Computed values

| Compound | Space group | Case | Theory | Result |
|---|---|---|---|---|
| monoclinic gallium titanium selenide (GaTiSe₃) | P2₁/m | - | r2SCAN+rVV10 | E_hull 83 meV atom⁻¹; cohesive energy per atom 4.18 eV per atom; Fermi-level density of states 0.17 per eV per atom; bare electronic specific heat coefficient γ 1.95 mJ/(mol K²); density ρ 5.01 g/cc |
| hexagonal yttrium palladium silicide (YPd₂Si) | P6₃/mmc | (10-10) surface plane, thickness t = 11.0 Å | PBEsol+DMFT | Sommerfeld coefficient γ 5.188 mJ/(mol K²) |
| orthorhombic intermetallic RhIr₅Ga₆ | Cmmm | - | DFT (r2SCAN) | E_hull 7 meV atom⁻¹; cohesive energy per atom 5.32 eV per atom; Fermi-level density of states 0.32 per eV per atom; bare electronic specific heat coefficient γ 9.0 mJ/(mol K²); density ρ 14.86 g/cc; formation energy with SOC -0.458 eV per atom |
| ZrCuSiAs-type MnLaAsO | - | - | harmonic phonons (r2SCAN, with PBEsol+U's Born charges) | upper-to-lower edge frequency ratio of the lowest phonon band gap (r2SCAN, 1 if no gap) 1.08; r2SCAN ZPE 38.3 meV atom⁻¹; DFT (r2SCAN) vibrational entropy at T = 298 K 121.2 J/(mol K); harmonic phonon specific heat C_ph at 298 K using the r2SCAN functional 90.4 J/(mol K) |
| orthorhombic scandium copper silicide (ScCuSi₂) | Cmcm | - | DFT (r2SCAN) | E_hull 88 meV atom⁻¹; cohesive energy per atom 4.78 eV per atom; Fermi-level density of states 0.18 per eV per atom; bare electronic specific heat coefficient γ 1.76 mJ/(mol K²); density ρ 4.46 g/cc |
| Ba4Zn3Si | Pmm2 | - | DFT (r2SCAN) | E_hull 52 meV atom⁻¹; cohesive energy per atom 2.40 eV per atom; Fermi-level density of states 0.69 per eV per atom; bare electronic specific heat coefficient γ 12.96 mJ/(mol K²); density ρ 4.75 g/cc |
| monoclinic Be₂RbP₃O₁₀ | C2/c | - | DFT (r2SCAN) | isochoric heat capacity C_V at T = 50 K 43 J/(mol K); isochoric heat capacity C_V at T = 100 K 93 J/(mol K); isochoric heat capacity C_V at T = 200 K 176 J/(mol K); isochoric heat capacity C_V at T = 298 K 237 J/(mol K); isochoric heat capacity C_V at T = 600 K 333 J/(mol K); isochoric heat capacity C_V at T = 1000 K 371 J/(mol K) |
| NbAu4 | R-3m | - | PBEsol+DMFT | Sommerfeld coefficient γ 5.940 mJ/(mol K²) |
| cobalt selenide (CoSe₂) | - | thin (100)-oriented layer, approx. thickness 9 Å, S instead of the outermost Se | PBEsol+DMFT | Sommerfeld coefficient γ 9.198 mJ/(mol K²) |
| cubic dysprosium sulfide (Dy₃S₄) | I-43d | - | DFT (r2SCAN) | E_hull 98 meV atom⁻¹; Fermi-level density of states 0.60 per eV per atom; bare electronic specific heat coefficient γ 9.87 mJ/(mol K²); density ρ 7.19 g/cc |
| tetragonal intermetallic Sc₃PtGa₂ | P4/mmm | - | DFT (r2SCAN) | E_hull 46 meV atom⁻¹; cohesive energy per atom 4.78 eV per atom; Fermi-level density of states 0.35 per eV per atom; bare electronic specific heat coefficient γ 4.98 mJ/(mol K²); density ρ 7.08 g/cc; formation energy with SOC -0.866 eV per atom |
| tetragonal scandium cobalt nickel carbide (ScCoNi₂C) | P4/mmm | - | DFT (r2SCAN) | E_hull 83 meV atom⁻¹; cohesive energy per atom 5.37 eV per atom; Fermi-level density of states 0.38 per eV per atom; bare electronic specific heat coefficient γ 4.45 mJ/(mol K²); density ρ 6.83 g/cc |
| hexagonal yttrium magnesium copper germanide (Y₃Mg₃CuGe₂) | P-62m | - | DFT (r2SCAN) | E_hull 0.0 meV atom⁻¹; cohesive energy per atom 3.88 eV per atom; Fermi-level density of states 0.20 per eV per atom; bare electronic specific heat coefficient γ 4.32 mJ/(mol K²); density ρ 4.71 g/cc |
| monoclinic intermetallic Ti₃IrGa₂ | C2/c | - | DFT (r2SCAN) | E_hull 73 meV atom⁻¹; cohesive energy per atom 5.08 eV per atom; Fermi-level density of states 0.70 per eV per atom; bare electronic specific heat coefficient γ 9.90 mJ/(mol K²); density ρ 8.55 g/cc; formation energy with SOC -0.607 eV per atom |
| half-Heusler CuMgSb | - | - | DFT (r2SCAN) | S_vib(50 K) 9.6 J/(mol K); S_vib(100 K) 34.2 J/(mol K); S_vib(200 K) 75.3 J/(mol K); S_vib(298 K) 102.9 J/(mol K); S_vib(600 K) 153.6 J/(mol K); S_vib(1000 K) 191.4 J/(mol K) |
| tetragonal yttrium scandium bismuth phosphide (Y₂Sc₂BiP) | I4mm | - | DFT (r2SCAN) | E_hull 79 meV atom⁻¹; cohesive energy per atom 4.60 eV per atom; Fermi-level density of states 0.58 per eV per atom; bare electronic specific heat coefficient γ 8.22 mJ/(mol K²); density ρ 5.85 g/cc; formation energy with SOC -0.927 eV per atom |
| orthorhombic magnesium chromium boride (Mg₂CrB₆) | Pbam | - | DFT (r2SCAN) | E_hull 0.0 meV atom⁻¹; cohesive energy per atom 5.15 eV per atom; Fermi-level density of states 0.08 per eV per atom; bare electronic specific heat coefficient γ 1.80 mJ/(mol K²); density ρ 3.32 g/cc |
| Na2ScRuO6 | P4/mmm | P4/mmm order with 33% unlike pairs | PBEsol+DMFT | Sommerfeld coefficient γ 35.38 mJ/(mol K²) |
| orthorhombic magnesium vanadium oxide (Mg₃V₂O₈) | Cmce | - | r2SCAN+rVV10, quasi-harmonic to first order, at constant pressure, with the electrons' part, if any | r2SCAN-calculated heat capacity Cp at 300 K 233 J/(mol K) |
| orthorhombic thallium plutonium oxide (Tl₃Pu₂O₇) | Cmmm | - | r2SCAN+rVV10 | E_hull 156 meV atom⁻¹; cohesive energy per atom 4.92 eV per atom; Fermi-level density of states 0.30 per eV per atom; bare electronic specific heat coefficient γ 8.4 mJ/(mol K²); density ρ 10.03 g/cc; formation energy with SOC -2.083 eV per atom |
| orthorhombic scandium tin bismuth nitride (Sc₄SnBiN) | Cmcm | - | DFT (r2SCAN) | E_hull 36 meV atom⁻¹; cohesive energy per atom 4.91 eV per atom; Fermi-level density of states 0.47 per eV per atom; bare electronic specific heat coefficient γ 7.70 mJ/(mol K²); density ρ 5.97 g/cc; formation energy with SOC -1.118 eV per atom |
| CrIr2 | I4/mmm | - | PBEsol+DMFT | Sommerfeld coefficient γ 7.911 mJ/(mol K²) |
| monoclinic Co₂Sr₂CP₂ | C2/m | - | PBEsol+DMFT | Sommerfeld coefficient γ 14.098 mJ/(mol K²) |
| hexagonal intermetallic ScTaCo₄Ga₂ | P-6m2 | - | PBEsol+DMFT | Sommerfeld coefficient γ 34.720 mJ/(mol K²) |